Simulation summary

| crystal | space group | method | remark | magnetic moment [μB per formula unit] |
|---|---|---|---|---|
| Co2TiI7 | C2/m, No. 12 | r2SCAN+U+rVV10 | - | 0.00 |
| Cu2ZrIn | Fm-3m, No. 225 | r2SCAN | - | 0.00 |
| CeSn3 | Pm-3m, No. 221 | vdW-DF3-opt2 | in its own antiferromagnetic order | 0.00 |
| Cr7O12 | P1 | r2SCAN+U | the magnetic order is undecided | 18.00 |
| Li2Be5P4 | P-42m | r2SCAN+rVV10 | - | 0.00 |
| V16PSe15 | Cm | r2SCAN | - | 0.00 |
| Li3Sb | Fm-3m, No. 225 | r2SCAN+rVV10 | - | 0.00 |
| Cr4Rh2Ir3 | C2/m, No. 12 | r2SCAN | - | 0.00 |
| Rb3Fe2F9 | P6_3/mmc, No. 194 | r2SCAN | another spin order may be lower | 10.00 |
| Hf2MnGa6 | C2/m, No. 12 | r2SCAN | - | 2.98 |
| CaRhP | Pnma | r2SCAN+rVV10 | - | 0.00 |
| FeRhIr4 | Amm2 | SCAN | another spin order may be lower | 3.16 |
| Co5H | C2/c, No. 15 | r2SCAN | - | 8.5 |
| Cu2CoVF7 | Imma, No. 74 | r2SCAN | another spin order may be lower | 1.00 |
| V2Ag5Au3 | Amm2 | BEEF-vdW | another spin order may be lower | 4.56 |
| RaTe3 | P-42_1m, No. 113 | r2SCAN+rVV10 | - | 0.00 |
| La3GdW6O23F | P1 | r2SCAN | the magnetic order is undecided | 8.00 |
| H6NiO3F3 | R3m, No. 160 | PBEsol | another spin order may be lower | 1.00 |
| HfTa3V6Si2 | P3m1, No. 156 | PBEsol | - | 0.00 |
| Cu2AuVSe4 | P3_1, No. 144 | r2SCAN | - | 0.00 |
| MnCo2Pt5 | Fmm2, No. 42 | PBEsol | another spin order may be lower | 9.42 |
| InBrF2 | C2/m, No. 12 | HSE06+D3 | - | 0.00 |
| MoMnF5 | C2/c, No. 15 | rMS-RPBEl | - | 2.00 |
| TlMnO3 | C2/m | r2SCAN+U | - | 0.00 |